First-principles data

silver cadmium indium sulfide (AgCd<sub>2</sub>InS<sub>4</sub>) in Cm, no. 8; HSE06; N<sub>v</sub>*K* for holes (HSE06): 3.2; minimum effective mass of holes over all directions at the HSE06 level: 0.35 m_0; m<sub>h</sub>* in the heaviest direction (HSE06): 19.58 m_0; HSE06 minimum direct VB1–VB2 splitting near the VBM: 0.15 eV; assured HSE06 complexity factor for holes: 2.8; assured hole density-of-states effective mass (HSE06): 1.70 m_0